r2SCAN run on CoInTiS3 (P21/m), (001) surface, ending in S over TiS finished: tensile surface stress averaged over directions = 0.7 N/m
r2SCAN run on BaCaAg (#14), (010) face, terminated by Ca over Ba finished: tensile surface stress averaged over directions = 0.2 N/m
r2SCAN run on Nb5Pd4P4 (#87), (110) face, terminated by Pd over NbP finished: tensile surface stress averaged over directions = 1.2 N/m
r2SCAN run on BaCu2Sb2 (#139), (101) face, terminated by a half-occupied layer of Ba over Cu, Sb and Cu finished: tensile surface stress averaged over directions = 1.5 N/m
r2SCAN run on RbCuUS3 (#63), (010) face, terminated by Rb over 2 S finished: tensile surface stress averaged over directions = -0.1 N/m
r2SCAN+rVV10 run on orthorhombic SiS2 (Ibam), (010) surface, ending in S over Si finished: tensile surface stress averaged over directions = 0.0 N/m
r2SCAN run on La6N3SeS2 (#12), (001) face, terminated by a half-occupied layer of N over La and S finished: tensile surface stress averaged over directions = -0.7 N/m
r2SCAN run on lead titanate (#11), (011) face, terminated by Pb over O finished: tensile surface stress averaged over directions = 0.3 N/m
r2SCAN run on BaHfN2 (#129), (100) face, terminated by BaHfN2 over BaHfN2 finished: tensile surface stress averaged over directions = 1.5 N/m
r2SCAN run on CaPdTeO6 (#163), (10-10) face, terminated by Pd (out of PdTe) over a half-occupied layer of O, a half-occupied layer of O, Te (out of PdTe) and Ca2O4 finished: tensile surface stress averaged over directions = -0.5 N/m
r2SCAN+rVV10 run on Ca2Sb2S5 (P21/c), (001) surface, ending in Sb over S, Sb and S finished: tensile surface stress averaged over directions = 0.2 N/m
r2SCAN run on Zn2MnPd2O8 (#12), (100) face, terminated by Zn over 4 O finished: tensile surface stress averaged over directions = -1.7 N/m
r2SCAN+rVV10 run on In2GaAs3 (#119), (116) face, terminated by In2GaAs3 over In2GaAs3 finished: tensile surface stress averaged over directions = 0.6 N/m
r2SCAN run on ScSnTaO6 (#102), (100) face, terminated by 3 O over ScSnTa finished: tensile surface stress averaged over directions = 0.6 N/m
r2SCAN+rVV10 run on SrBiSe2F (P4/nmm), (112) surface, ending in SrSe over Bi finished: tensile surface stress averaged over directions = 0.2 N/m
r2SCAN run on MnCo3Ga2 (#65), (110) face, terminated by a half-occupied layer of Co over Ga, Co and Mn finished: tensile surface stress averaged over directions = 1.4 N/m
r2SCAN run on ScMgAu2Zn2 (P-3m1), (10-10) surface, ending in AuZn over ScMg finished: tensile surface stress averaged over directions = 0.6 N/m
r2SCAN run on LaMnOSe2 (#12), (101) face, terminated by O over Se finished: tensile surface stress averaged over directions = 1.6 N/m
r2SCAN+rVV10 run on bismuth (#12), (110) face, terminated by Bi over Bi finished: tensile surface stress averaged over directions = 0.1 N/m
r2SCAN run on YCoGa (#62), (001) face, terminated by Y over Ga finished: tensile surface stress averaged over directions = 1.6 N/m
r2SCAN run on LiScS2 (R-3m), (10-11) surface, ending in half a plane of Li over S finished: tensile surface stress averaged over directions = 0.2 N/m
r2SCAN run on Zr2Co6B (#225), (111) face, terminated by ZrCo3 over B finished: tensile surface stress averaged over directions = 1.7 N/m
r2SCAN run on CaPdP2O7 (#74), (001) face, terminated by a half-occupied layer of Pd over 2 O finished: tensile surface stress averaged over directions = 2.3 N/m
r2SCAN run on ScAuGe (#186), (10-10) face, terminated by AuGe over 2 Sc finished: tensile surface stress averaged over directions = 2.3 N/m
r2SCAN run on Fe3Co (I4/mmm), (100) surface, ending in Fe3Co over Fe3Co finished: tensile surface stress averaged over directions = 2.0 N/m
r2SCAN run on Sc2RuSi2 (#12), (001) face, terminated by Sc over Si finished: tensile surface stress averaged over directions = 1.4 N/m
r2SCAN run on CaRh3B2 (#191), (10-10) face, terminated by a half-occupied layer of CaRh over B finished: tensile surface stress averaged over directions = 2.2 N/m
r2SCAN+rVV10 run on TlCl2 (#88), (101) face, terminated by TlCl over Cl finished: tensile surface stress averaged over directions = 0.3 N/m
r2SCAN run on GdTl (P4/mmm), (100) surface, ending in half a plane of Gd over Tl finished: tensile surface stress averaged over directions = 0.1 N/m
r2SCAN run on TlTi5Se8 (#12), (20-1) face, terminated by a half-occupied layer of Tl over Se finished: tensile surface stress averaged over directions = 0.1 N/m
r2SCAN+rVV10 run on SnGeTe2 (Pnma), (100) surface, ending in 2 Te over Sn finished: tensile surface stress averaged over directions = 0.4 N/m
r2SCAN run on UAsP (P4/nmm), (101) surface, ending in P over As finished: tensile surface stress averaged over directions = 0.7 N/m